| Crystal | Symmetry | Case | Functional | Remark | Result |
|---|---|---|---|---|---|
| MgGe₂As₂ | I4₁/amd, #141 | - | r²SCAN | - | G-modulus 27 GPa; E 70 GPa |
| La3Ga5SnO14 | P321 | Al substituting for Ga (site 2 of 2), 1 in 10 | r²SCAN | - | a-axis lattice constant 8.271 Å; c 5.154 Å; ⟨d⟩ from the doped site to its 4 NNs 1.782 Å; ΔV/V (per-atom volumes) -0.507 % |
| Ag₂ZnSnS₄ | I4̄2m, #121 | - | r2SCAN+SOC | - | bandgap (r2SCAN, SOC included) 0.65 eV |
| Ca₃Pt₂In₃ | P6̄2m, #189 | - | vdW-DF-cx | doubtful: it includes the strain energy of another functional's geometry | E_f -0.67 eV per atom |
| Ba₂ZrS₄(001)/CaO₂(001) | - | - | r2SCAN+rVV10 with HSE06 band edges | - | band offset VBM(Ba₂ZrS₄) − VBM(CaO₂) 1.19 eV; band offset CBM(Ba₂ZrS₄) − CBM(CaO₂) -2.55 eV |
| Zr₃Ir₅ | Cmmm, #65 | - | r²SCAN | - | absorptive part ε_2 of the interband dielectric function averaged from 800 to 2500 nm 36 |
| CaIn₃Bi₂ | C2/c, #15 | - | r2SCAN+rVV10 | - | closest In–Bi contact distance 3.08 Å; nearest-neighbour In–In distance 3.27 Å; closest Ca–In contact distance 3.32 Å |
| MgGe(SO₄)₃ | R3c, #161 | - | r²SCAN | - | closest S–O contact distance 1.44 Å; closest Ge–O contact distance 1.88 Å; closest Mg–O contact distance 2.04 Å |
| Ba₂TiSnO₆ | Fm3̄m, #225 | (001) biaxial strain, ε = -2.25% | GGA-PBEsol | - | wavenumber of the lowest-lying optical phonon at the Brillouin zone centre (negative if imaginary) 83.91 1/cm; orientationally averaged electronic relative permittivity ε_r,∞ 5.253; long-wavelength index of refraction (isotropic average) 2.292; extraordinary minus ordinary refractive index -0.006 |
| Sr₃MgAu₃ | C2/m, #12 | - | r²SCAN | - | single-crystal elastic constant C11 44.5 GPa; single-crystal elastic constant C12 35.0 GPa; single-crystal elastic constant C13 30.2 GPa; single-crystal elastic constant C22 69.3 GPa; single-crystal elastic constant C23 32.0 GPa; single-crystal elastic constant C33 64.4 GPa |
| Ti₃Ni₂Pd | P4/mmm, #123 | - | r²SCAN | - | unscreened Drude ħω_p 3.41 eV; smallest eigenvalue of the unscreened plasma frequency tensor 1.44 eV; lowest-energy plasmon 13.47 eV; total solar absorptance of an opaque surface 42 %; visible light transmittance of a 10 nm film 33 %; width of the hyperbolic region 0.00 eV |
| orthorhombic NaClO4 | Cmcm | - | derived from diffusion Monte Carlo on cohesion (with LDA's fixed nodes) and from the RPA on formation and cohesion (on r2SCAN's orbitals) | - | cohesive-energy deficit in the random-phase approximation (RPA) 0.22 eV per atom |
| VAsO4F | Pmmn | - | r2SCAN+U+rVV10 | - | maximum on-site magnetic moment 0.70 Bohr magnetons; μ_0M_s 0.00 T; energy by which FM order is favored over the best competing order -10.9 meV per magnetic atom |
| In₃BiTe | P2₁/m, #11 | (001) surface plane, In-terminated, with Te beneath | r2SCAN+rVV10 | - | directionally averaged tensile surface stress 0.0 N/m |
| LuAG (Lu₃Al₅O₁₂) | - | interstitial H, at the chemical potential limit most favorable to the defect | r2SCAN with HSE06 band edges | - | ΔE_f(q = +1) with the Fermi energy at the VBM -1.90 eV; ΔE_f(q = -1) with the Fermi energy at the VBM 6.88 eV |
| La₃Pt₂B₂N₃ | I4/mmm, #139 | - | r²SCAN | - | DOS at the Fermi level (SOC included) 0.22 per eV per atom; SOC-corrected cohesive energy 6.17 eV per atom |